With G₀W₀@r2SCAN (with r2SCAN's spin-orbit coupling added), we obtain for Mg2Nb2O7 (P21/c) a smallest direct bandgap in single-shot GW (G₀W₀) with spin–orbit effects of 5.30 eV and a calculated difference between the direct and fundamental band gaps (G0W0+SOC) of 0.07 eV.
With r2SCAN+rVV10, we obtain for trigonal Sn₂CaTe₃ (P3̄m1) an energy separation between the two highest valence bands of 1.34 eV.
With r2SCAN+rVV10, we obtain for a two-layer ZrCl₂ slab an interfacial work of separation of 0.252 J/m^2, a tangential stiffness of 13.2 GPa/nm and a vertical gap between the layers' outermost atomic centres of 3.052 angstrom.
Calculations on orthorhombic Fe₂K₃O₄ (Fdd2) with r2SCAN+U yield a formation energy of -1.63 eV/atom.
With r2SCAN+rVV10, we obtain for monoclinic ordered Rb₁.₅K₀.₅AuAs (Pm) a volume of 31.0 A^3/atom.
Calculations on tetragonal In₄Au₃Sr (P4/mmm) with r2SCAN yield a density of states at the Fermi level of 0.37 per eV per atom.
With r2SCAN + spin-orbit coupling, we obtain for Ni12CuGe3 (P4/mmm) an orbital magnetic moment of copper with spins along c of 0.006 Bohr magnetons and an orbital moment of Cu for a-axis magnetisation of 0.004 Bohr magnetons.
Calculations on a (100)-oriented surface of orthorhombic ordered Cd₀.₆Zn₀.₄S (Imm2) (5.9 Å film) with r2SCAN+D3(BJ) yield a surface electron affinity of 3.76 eV.
Calculations on monoclinic HfMnSr₂O₆ (C2/m) with r2SCAN+U yield a Sr-site V_zz of -1.24 ×10²¹ V/m², a strontium electric field gradient (EFG) asymmetry parameter of 0.49, an abs(C_Q) for Sr of 9.11 MHz, a highest nuclear quadrupole resonance frequency of strontium of 1.49 MHz, a Mn-site V_zz of 0.099 ×10²¹ V/m² and a manganese electric field gradient (EFG) asymmetry parameter of 0.60.
Calculations on trigonal Ca₃Te₂S (P3̄m1) with r2SCAN+rVV10 yield a nearest-neighbour Ca–S distance of 2.93 angstrom and a nearest-neighbour Ca–Te distance of 3.13 angstrom.
Calculations on monoclinic CePbRb₂S₄ (P2/m) with r2SCAN+rVV10 yield a Pb-site V_zz of 3.86 ×10²¹ V/m² and a lead electric field gradient (EFG) asymmetry parameter of 0.16.
With r2SCAN + spin-orbit coupling, we obtain for orthorhombic CsIO₄ (Pnma) a SOC-induced valence-band spin splitting of 0.00 meV, an α (VB spin splitting) of 0.00 eV Å, a spin splitting of the conduction band of 0.00 meV and a spin-splitting coefficient α for conduction electrons of 0.00 eV Å.
Calculations on triclinic C₁₄H₁₄Sn (P1̄) with r2SCAN+rVV10 yield a distance to the convex hull of 177 meV/atom, an atomization energy per atom of 4.95 eV/atom, a density of 1.85 g/cm³ and a ΔE_f with SOC of 0.021 eV/atom.
Calculations on orthorhombic Ag₅Mg (Cmmm) with r2SCAN yield a hyperbolic bandwidth of 0.00 eV and a mean interband ε″ (800–2500 nm) of 12.
Calculations on monoclinic AsS₂ (P2₁) with HSE06, with r2SCAN's spin-orbit correction yield a calculated band-gap energy (E_g) in the PV cell of 2.05 eV.
Calculations on a dilute oxygen substitutional on nitrogen in cubic ordered Zr₀.₂₅Ti₀.₇₅N (Pm3̄m) with r2SCAN yield an enthalpy of solution at saturation of 0.29 eV and a solute relaxation volume of 1.7 Å³ per solute atom.
Calculations on hexagonal VTaGeC (P6̄m2) with r2SCAN yield a N(E_F) with SOC of 0.37 per eV per atom.
Calculations on the (001) surface of CaGe2VO7 (C2) (ending in O over O and CaV, from the bulk band edges) with HSE06 yield a surface electron affinity of 3.92 eV.
Calculations on a silicon substitutional on phosphorus in orthorhombic PbHgP₁₄ (Pnma) (site 4c at 0.09 0.25 0.39) with HSE06 yield an ε(+/0) − E_v of 0.54 eV, an E_c − ε(+/0) of 1.51 eV, an ε(0/−) − E_v of 0.77 eV and an E_c − ε(0/−) of 1.27 eV.
Calculations on AgOF (P-1) with r2SCAN yield an Ag-projected mean phonon frequency of 86 cm⁻¹, an O-projected mean phonon frequency of 354 cm⁻¹ and a F-projected mean phonon frequency of 192 cm⁻¹.
With r2SCAN and r2SCAN+rVV10, we obtain for orthorhombic AlInSrS₄ (Cmcm) a high-frequency relative permittivity of 4.46, a phonon contribution to the static permittivity of 4.82, a RI of 2.11, a birefringence δ of 0.148, a R (below E_g) of 0.128 and an α_e of 23.1 Å³ per formula unit.
With HSE06, we obtain for rhombohedral ordered ReSTe₀.₂₅Se₀.₇₅ (R3m) a calculated band gap of 0.48 eV.
Calculations on rhombohedral Tm(HCO₂)₃ (R3m) with HSE06 yield a high-frequency relative permittivity of 2.88, a RI of 1.70, a birefringence δ of 0.017, a R (below E_g) of 0.067 and an α_e of 10.9 Å³ per formula unit.
With r2SCAN, we obtain for Na2Sc2TeS6 (C2/m) an energy separation between the two highest valence bands of 0.56 eV.